First-principles data

1. Li3SbO4 (P2/c), fluorine incorporated on the oxygen sublattice (FO), 4g site at (0.26, 0.14, 0.02): r2SCAN with HSE06 band edges 0–0 transition energy for hole capture starting from charge state -1 3.71 eV, relaxation energy for hole capture in charge state -1 1.39 eV, average vibrational quantum for hole capture by a center of charge -1 63 meV, lower-bound estimate of the Huang–Rhys parameter S for hole trapping in charge state -1 22.0, crossing-point barrier for nonradiative multiphonon hole capture by the center in charge state -1 0.97 eV, peak emission energy Eem for hole capture at charge -1 (if radiative) 2.32 eV
2. KMgPuCl6 (P-31c): r2SCAN+U magnetization M 0.56 μ_B/atom
3. VCd3 (Pm-3m): PBEsol calculated Eg 0.00 eV
4. K2Ag2GeS4 (Fddd): r2SCAN K-site Vzz -1.77 ×10²¹ V/m², (Vxx − Vyy)/Vzz at the K site 0.53, K quadrupolar coupling constant CQ (absolute value) 2.58 MHz, maximum potassium nuclear quadrupole resonance (NQR) frequency 1.35 MHz, Ag-site Vzz -20.3 ×10²¹ V/m², (Vxx − Vyy)/Vzz at the Ag site 0.33
5. ferroelectric orthorhombic HfO2, fluorine-strontium pair (FO–SrHf): r2SCAN lowest energy found at a separation of 4.8 Å relative to the nearest-neighbor pair (charge state -1) 0.44 eV, lowest energy found at a separation of 4.94 Å relative to the nearest-neighbor pair (charge state -1) 0.51 eV
6. Ba3MgTiWO9 (P63mc): r2SCAN ΔE_hull 10 meV atom⁻¹, E_coh per atom 6.20 eV per atom, D_calc 6.53 g/cm^3, formation energy per atom including spin-orbit coupling -3.129 eV per atom
7. orthorhombic Al2Mo3O12, Mo 3d, reference: molybdenum, in space group 229: r2SCAN EB measured from E_VBM 230.01 eV, core-level ΔEb 2.11 eV, ΔBE (initial-state contribution) -0.15 eV, relaxation contribution to the binding energy shift 2.26 eV
8. ScGa3Al2 (Cmmm): r2SCAN formation energy from the elements -0.26 eV per atom
9. AlN (Fm-3m), Tm on Al's site: r2SCAN with HSE06 band edges 0–0 transition energy for hole capture starting from charge state -1 5.83 eV, relaxation energy for hole capture in charge state -1 0.71 eV, average vibrational quantum for hole capture by a center of charge -1 101 meV, lower-bound estimate of the Huang–Rhys parameter S for hole trapping in charge state -1 7.0, crossing-point barrier for nonradiative multiphonon hole capture by the center in charge state -1 9.24 eV, peak emission energy Eem for hole capture at charge -1 (if radiative) 5.12 eV
10. LiInZrSe3 (P21/m): PET-OMat-S (machine-learned potential) V/N 25.6 Å³ per atom
11. petříčekite (CuSe2): r2SCAN plasma energy 4.74 eV, root-mean-square Fermi velocity 6.01 ×10⁵ m/s, ρ·λ 13.6 ×10⁻¹⁶ Ω m², plasma frequency along the direction where it is lowest 4.22 eV, largest principal value of ωp 5.28 eV, best-axis ρλ 11.2 ×10⁻¹⁶ Ω m²; vs expt.: CuSe2 (phase not stated): plasma energy = 5.4 eV (approximate, free-carrier part with interband transitions removed, reflectivity Drude-oscillator fit)
12. NdMg12 (I4/mmm): r2SCAN interband ε2 at 0.5 eV 91, interband ε2 at 0.75 eV 64, interband ε2 at 1 eV 51, interband ε2 at 1.25 eV 52, interband ε2 at 1.5 eV 47, interband ε2 at 2 eV 22
13. LaPd10Cu2 (Fmmm): r2SCAN interband ε2 at 0.5 eV 89, interband ε2 at 0.75 eV 57, interband ε2 at 1 eV 38, interband ε2 at 1.25 eV 30, interband ε2 at 1.5 eV 26, interband ε2 at 2 eV 20
14. La3Zn4Sn2 (C2/m): r2SCAN formation energy from the elements -0.63 eV per atom
15. NaSr3Mg8 (R3m): r2SCAN density of electronic states at εF 0.64 per eV per atom
16. interface of In0.0625Al0.75Ga0.1875N with InxAl1−xN (x = 0.0625), (0001) orientation, at the in-plane lattice constant of AlN: HSE06 + SOC (remark: this method failed a lab check: barrier for holes) VBO (In0.0625Al0.75Ga0.1875N relative to In0.0625Al0.9375N) 0.241 eV
17. KYSe2 (R-3m): r2SCAN+rVV10 shifted to the HSE06 gap refractive index extrapolated to infinite wavelength 2.25, high-frequency dielectric constant 5.07, refractive index n (λ = 589 nm) 2.38, birefringence in the long-wavelength limit 0.111, birefringence Δn at 589 nm 0.151, Abbe number Vd 12
18. LiHg2GaS4 (I-42m): r2SCAN+rVV10 bulk modulus B 54 GPa
19. SrCa2Sb2 (P-3m1): r2SCAN+rVV10 Sr RMS displacement per axis at 298 K 0.118 Å, Ca RMS displacement per axis at 298 K 0.117 Å, Sb RMS displacement per axis at 298 K 0.109 Å
20. KSrCaNF2 (P21/m), (102) slab: r2SCAN surface energy γ 0.60 J m-2
21. PbHf0.5Sn0.5O3/SrTiO3 on KNbO3(001): a dielectric-dependent hybrid + SOC (remark: this method failed a lab check: barrier for electrons) CBO (SrTiO3 relative to PbHf0.5Sn0.5O3) -0.121 eV
22. Rb6ZnBr8 (R-3): r2SCAN+rVV10 electron density-of-states effective mass 0.57 m_e, conduction-band effective DOS at 300 K 1.1e+19 per cm³, ΔE to next CB 1.52 eV, hole eff. mass 18 m_e, valence band DOS mass 22 m_e, valence-band effective DOS at 300 K 2.5e+21 per cm³
23. BaCoN3 (Cmcm): r2SCAN antiferromagnetic transition temperature 340 K, magnetic transition temperature (MFA) 694 K, θCW 679 K, magnon energy bandwidth 442 meV
24. Pd2SnP (Pnma): r2SCAN R at λ = 450 nm 57 %, R at λ = 550 nm 61 %, R at λ = 633 nm 63 %, R at λ = 650 nm 63 %
25. finnemanite (Pb5As3O9Cl), As 3d, reference: arsenic, in space group 166: r2SCAN EB measured from E_VBM 41.57 eV, core-level ΔEb -0.13 eV, ΔBE (initial-state contribution) -1.48 eV, relaxation contribution to the binding energy shift 1.35 eV
26. CaY12Co6 (Im-3): r2SCAN average net Bader charge per Ca atom 0.89 e, average net Bader charge per Y atom 0.92 e, average net Bader charge per Co atom -1.92 e
27. PdSb/Si(100) interface: r2SCAN interface energy E_int 0.60 J m-2
28. hexagonal Ge2Sb2Te5 (P-3m1), positive charge carriers (holes): r2SCAN + SOC (remark: The undoped crystal's own electrons and holes change the coefficient by 10 μV/K or more up to 10¹⁸ per cm³ at 300 K, up to 10¹⁹ at 600 K and up to 10²⁰ at 900 K, and the second set's often at heavier doping and lower temperature too. Those values hang on the gap, and on giving electrons and holes the same relaxation time. r2SCAN usually makes a gap too narrow. HSE06 gives these bands a gap of 0.25 eV) Seebeck coefficient (1e+18 cm⁻³ doping, 600 K) 122 uV/K, Seebeck coefficient (1e+19 cm⁻³ doping, 600 K) 228 uV/K, Seebeck coefficient (1e+20 cm⁻³ doping, 600 K) 178 uV/K
29. tetragonal Mn3Ga, uniaxially strained by +2% along [001]: PET-OMat-S (machine-learned potential) min. optical phonon freq. at Γ (imag. as negative) 185.2 cm-1
30. Ba3Eu2MoO9 (C2/m): HSE06 calculated Eg 2.87 eV
31. InGaP2 (P-4m2), (4+4) SL: r2SCAN mean κ_lat (T = 300 K) 29.36 W/mK, in-plane (⊥ c) lattice thermal conductivity at 300 K 33.41 W/mK, c-axis lattice thermal conductivity at 300 K 21.25 W/mK, orientation-averaged phonon thermal conductivity at 300 K for isotopically pure material 30.04 W/mK
32. C8H8CoN4O2S2 (P21/c): r2SCAN+rVV10 Pugh ratio (K/G) 3.39, longitudinal elastic wave velocity (vl) 3.87 km/s, shear wave velocity 1.78 km/s, average sound velocity 2.00 km/s, Debye temperature (ΘD) 269 K, amorphous limit of the lattice thermal conductivity 0.84 W/mK